formula	space group	functional	result
Tl$_{2}$MoNaF$_{6}$	Fm$\bar{3}$m	HSE06	unit cell volume 661.1 Å³; number of atoms in the cell 40
HfRu2B2	I4/mmm	PBEsol	unit cell volume (Z = 2) 118.5 Å³
SnCu$_{3}$Ba$_{4}$O$_{9}$	Pm$\bar{3}$n	r2SCAN	cell volume V (Z = 2) 507.6 Å³; volume per atom 14.93 Å³
W$_{3}$V$_{2}$C$_{2}$N$_{3}$	Pm	AM05	unit cell volume 95.32 Å³; number of formula units Z 1
rubidium lithium sulfate	P2$_{1}$/c	r2SCAN	unit cell volume 420.3 Å³; number of atoms in the cell 28
MoNaCs$_{2}$F$_{6}$	Fm$\bar{3}$m	r2SCAN	volume of the conventional unit cell (Z = 4) 689.4 Å³
Ni4Cu4Zn	I4/mmm	PET-OMat-S (machine-learned potential)	cell volume 205.9 Å³; number of formula units Z 2; volume per atom 11.44 Å³
Zn$_{2}$GeO$_{3}$	P$\bar{1}$	r2SCAN	volume of the unit cell 328.6 Å³; number of formula units Z 4